Simulation summary

- magnesium cadmium zinc oxide MgCd<sub>2</sub>Zn<sub>3</sub>O<sub>6</sub> (space group R3): SevenNet-l3i5 (machine-learned potential) cell volume V (hexagonal axes, Z = 3) 497.5 Å³
- Sr<sub>3</sub>Al<sub>3</sub>TaSi<sub>2</sub>O<sub>14</sub> (space group P321): r2SCAN+rVV10 cell volume V 290.7 Å³, number of atoms in the cell 23, volume per atom 12.64 Å³
- MgAlInHfO<sub>6</sub> (space group R3): DFT-HSE06 volume of the unit cell (hexagonal axes) 328.5 Å³, number of formula units Z 3
- silver gold nitride AgAu<sub>2</sub>N (space group P4/mmm): DFT (LDA) unit cell volume (Z = 1) 73.46 Å³
- W<sub>2</sub>Cu intermetallic (space group P6<sub>3</sub>/mmc): optPBE-vdW unit-cell volume 88.99 Å³, number of formula units Z 2
- KNaSiF<sub>6</sub> (space group P312): r2SCAN+SOC unit cell volume (9 atoms) 135.6 Å³, volume per atom 15.07 Å³
- zirconium silicide ZrSi<sub>2</sub> (space group P2<sub>1</sub>/m): AM05 volume of the unit cell (6 atoms) 97.36 Å³
- BaGeSi (space group Pnma): DFT-r2SCAN unit cell volume 722.9 Å³, number of atoms in the cell 24
- Au2CuSnTe4 (space group I-42m): HSE12 volume of the unit cell 483.6 Å³, number of atoms in the cell 16
- ScInN2 (space group R-3m): revPBE unit cell volume (hexagonal axes) 150.7 Å³, number of formula units Z 3
- γ-GaSe (space group R3m): rev-vdW-DF2 unit cell volume (hexagonal axes, 12 atoms) 298.5 Å³, volume per atom 24.88 Å³
- calcium thallium gallium nitride CaTlGaN<sub>2</sub> (space group Cm): PET-OMat-S (machine-learned potential) unit cell volume (Z = 2) 156.2 Å³, volume per atom 15.62 Å³